{"formula": "MgCd5S4Se2", "sg": "Pmm2, #25", "xc": "BEEF-vdW", "cell volume V (12 atoms) [Å³]": 327.2}
{"formula": "MoSc3N4", "sg": "I-43m, #217", "xc": "HSEsol", "cell volume (64 atoms) [Å³]": 675.8}
{"formula": "Bi5SbS6", "sg": "P3m1", "xc": "PBE+D3(BJ)", "unit cell volume [Å³]": 316.0, "number of formula units Z": 1, "volume per atom [Å³]": 26.33}
{"formula": "Zn2Pd2La", "sg": "Fmmm, #69", "xc": "BEEF-vdW", "cell volume V (20 atoms) [Å³]": 407.9}
{"formula": "Ag3ZnBa", "sg": "I4mm, #107", "xc": "LDA", "cell volume [Å³]": 220.3, "number of formula units Z": 2}
{"formula": "Al5RhLa", "sg": "P4/mmm, #123", "xc": "PBEsol", "unit cell volume (Z = 1) [Å³]": 132.9}
{"formula": "SnAl2MgO6", "sg": "P-3m1, #164", "xc": "SCAN+rVV10", "conventional cell volume [Å³]": 109.5, "number of atoms in the cell": 10}
{"formula": "BaB2H2", "sg": "P-3m1", "xc": "PBE", "unit cell volume [Å³]": 57.38, "number of formula units Z": 1}
{"formula": "L12 GaFe3", "sg": "Pm-3m, #221", "xc": "SevenNet-l3i5 (machine-learned potential)", "cell volume V [Å³]": 48.76, "number of formula units Z": 1, "volume per atom [Å³]": 12.19}
{"formula": "W2Ta", "sg": "C2/m, #12", "xc": "EAM (force field)", "cell volume [Å³]": 197.4, "number of atoms in the cell": 12}
{"formula": "Li4Au", "sg": "R-3m, #166", "xc": "PET-OMAD-S (machine-learned potential)", "unit cell volume (hexagonal axes) [Å³]": 263.2, "number of formula units Z": 3, "volume per atom [Å³]": 17.55}
{"formula": "HgCdSeTe", "sg": "Pm, #6", "xc": "Stillinger-Weber (force field)", "unit-cell volume [Å³]": 246.2, "number of formula units Z": 2}
{"formula": "Li2Ba6AgRe3N12", "sg": "P21/m", "xc": "r2SCAN", "unit-cell volume [Å³]": 845.8, "number of atoms in the cell": 48, "volume per atom [Å³]": 17.62}
{"formula": "Zr2Ta5", "sg": "I4/mmm", "xc": "PBEsol", "cell volume V [Å³]": 264.8, "number of atoms in the cell": 14}
{"formula": "Te2O3F3", "sg": "R-3, #148", "xc": "r²SCAN+rVV10", "unit-cell volume (hexagonal axes, 96 atoms) [Å³]": 1432}
{"formula": "marcasite-type RuSb2", "sg": "Pnnm", "xc": "rev-vdW-DF2", "conventional cell volume (Z = 2) [Å³]": 134.2}